{"formula": "RuTa2O7F", "sg": "Cmmm", "case": "calculated at 600 K", "xc": "DFT (r2SCAN)", "median heat-carrier MFP [nm]": 11, "median group velocity of heat-carrying phonons [km s⁻¹]": 3.7, "median τ of heat-carrying phonons [ps]": 2.2}
{"formula": "Tl2SeI2Br4", "sg": "I4/m", "xc": "r2SCAN+rVV10", "energy above the convex hull [meV atom⁻¹]": 20, "cohesive energy of the solid [eV per atom]": 2.28, "density [g/cm³]": 5.99, "energy of formation including the spin-orbit interaction [eV per atom]": -0.432}
{"formula": "Sc2IrGe2", "sg": "P4/mbm", "xc": "DFT (r2SCAN)", "ρλ along the worst axis [×10⁻¹⁶ Ω m²]": 21.3}
{"formula": "C8H12Cd2O11", "sg": "P-1", "xc": "r2SCAN+rVV10 shifted to the HSE06 gap", "long-wavelength refractive index": 1.65, "electronic dielectric constant": 2.72, "index of refraction n for 589 nm light": 1.67, "zero-frequency electronic birefringence Δn(0)": 0.144, "birefringence at 589 nm": 0.152, "Abbe value": 57}
{"formula": "calcium-ferrite-type CaCo2O4", "case": "Ca_i, in the growth limit that most favours this defect", "xc": "r2SCAN with HSE06 band edges", "remark": "further charges may be stable", "formation energy at the VBM for charge state +2 [eV]": 4.58, "formation energy at the VBM for charge state +1 [eV]": 6.19}
{"formula": "As28Sb8Se35.2Te28.8 glass", "xc": "a learned potential", "density [g/cm³]": 4.956, "number density of atoms [atoms/nm³]": 31.330}
{"formula": "Nb14WMn", "sg": "P4/mmm", "xc": "DFT (r2SCAN)", "remark": "metallic, and in good metals electrons carry most of the heat", "bulk/shear modulus ratio": 4.17, "longitudinal acoustic velocity [km s⁻¹]": 4.95, "transverse wave speed cT [km s⁻¹]": 2.11, "Debye velocity [km s⁻¹]": 2.39, "ΘD [K]": 273, "κL,min [W/m·K]": 0.75}
{"formula": "Ba3CuFe2O9", "sg": "P-3m1", "xc": "r2SCAN+U", "logarithmic volume derivative of the magnetic moment": 0.54, "bulk modulus of elasticity [GPa]": 139}
{"formula": "ZrTiCSb", "sg": "P-3m1", "xc": "DFT (r2SCAN)", "Re(ε) at 633 nm": -1.6, "Im(ε) at 633 nm": 17}
{"formula": "WCo2Ni (100)", "sg": "I-4m2", "case": "3.5 Å thick", "xc": "HSE12s", "density of states within about 0.2 eV of the Fermi energy [states/eV per atom]": 0.331, "spin polarisation of the electronic states near the Fermi level [%]": -2.87, "largest local spin magnetic moment μ_spin [μ_B]": 2.039}
{"formula": "MnP-type nickel monogermanide", "case": "Ni 2p core level, reference: NiAl, in space group 221", "xc": "DFT (r2SCAN)", "core-level binding energy referenced to the Fermi level [eV]": 853.08, "XPS binding energy shift [eV]": 0.28, "initial-state shift [eV]": 0.30, "core-hole screening contribution to the binding energy shift [eV]": -0.02}
{"formula": "MoO3", "sg": "Cmcm", "xc": "r2SCAN shifted to the HSE06 gap", "long-wavelength refractive index": 2.30, "electronic dielectric constant": 5.28, "index of refraction n for 589 nm light": 2.42, "zero-frequency electronic birefringence Δn(0)": 0.221, "birefringence at 589 nm": 0.285, "Abbe value": 14, "expt.": "MoO3 (Pnma): refractive index 2.3, electronic permittivity 5.31"}
{"formula": "HfS2 (0001) with a LiZn (111) overlayer", "xc": "r2SCAN+rVV10", "closest atomic contact across the interface [Å]": 2.27, "interfacial dipole energy [eV]": -2.24}
{"formula": "RhNiP", "sg": "P-62m", "xc": "r2SCAN+rVV10", "cell volume per atom [Å3/atom]": 12}
{"formula": "Zr4PdGa", "sg": "I422", "xc": "DFT (r2SCAN)", "4d orbital population per Zr atom (occupied states)": 3.0, "DOS-weighted average of E − EF over occupied Zr 4d states [eV]": -1.38, "4d orbital population per Pd atom (occupied states)": 9.1, "DOS-weighted average of E − EF over occupied Pd 4d states [eV]": -4.12, "4s orbital population per Ga atom (occupied states)": 1.2, "DOS-weighted average of E − EF over occupied Ga 4s states [eV]": -6.76}
{"formula": "SrNiIn5", "sg": "P4/mmm", "xc": "DFT (r2SCAN)", "ħω_p (intraband, unscreened) [eV]": 5.42, "minimum Drude plasma frequency over polarization directions [eV]": 4.78, "position of the lowest plasmon resonance [eV]": 11.57, "LSPR quality factor −ε′/ε″ (λ = 633 nm)": 0.54, "solar absorptivity of the opaque material [%]": 29, "visible light transmittance of a 10 nm film [%]": 17}
{"formula": "Ca2ScHfBi4", "sg": "P2/m", "xc": "r2SCAN+rVV10", "3d orbital population per Sc atom (occupied states)": 1.7, "DOS-weighted average of E − EF over occupied Sc 3d states [eV]": -1.45, "5d orbital population per Hf atom (occupied states)": 2.7, "6s orbital population per Bi atom (occupied states)": 1.7, "DOS-weighted average of E − EF over occupied Bi 6s states [eV]": -10.42, "6p orbital population per Bi atom (occupied states)": 4.2}
{"formula": "Ruddlesden–Popper Sr3V2O7", "sg": "I4/mmm", "xc": "DFT (r2SCAN)", "theoretical band gap of the insulating spin channel [eV]": 2.43}
{"formula": "Cd6TiO8", "sg": "Fm-3m", "case": "at 4 GPa", "xc": "hybrid DFT (HSE06)", "average electron effective mass [m_0]": 0.24}
{"formula": "K2Pb(SO4)2 (lead potassium sulfate)", "sg": "R-3m", "case": "F_O, 6c site (0, 0, 0.33)", "xc": "r2SCAN with HSE06 band edges", "(+/−) CTL above the VBM [eV]": 3.08, "(+/−) CTL below the CBM [eV]": 2.99}
{"formula": "BaSrGeO4", "sg": "P212121", "case": "conduction electrons", "xc": "HSE06 with spin–orbit coupling", "(S²σ/τ)_max at T = 300 K [×10¹⁰ W/(m K² s)]": 2.6, "(S²σ/τ)_max at T = 600 K [×10¹⁰ W/(m K² s)]": 7.1, "(S²σ/τ)_max at T = 900 K [×10¹⁰ W/(m K² s)]": 13}
{"formula": "Mg2CoNi2Zn5", "sg": "P4/mbm", "xc": "DFT (r2SCAN)", "ΔHf [eV per atom]": -0.1}
{"formula": "MnPd5 (11-21)", "sg": "P-62m", "xc": "DFT (r2SCAN)", "surface formation energy [J/m^2]": 1.6}
{"formula": "Zn2GaO2N", "sg": "Cmc21", "case": "(130) surface", "xc": "DFT (r2SCAN)", "surface formation energy [J/m^2]": 1.4}